* CsCmO$_2$ (space group #194): r2SCAN meta-GGA 2p-projected electron count per O site in the occupied bands 5.0, occupied O 2p band center relative to the valence band maximum -2.39 eV
* Cd$_2$SbAsBr$_2$ (space group #6): HSE06+D3(BJ) computed band gap 0.96 eV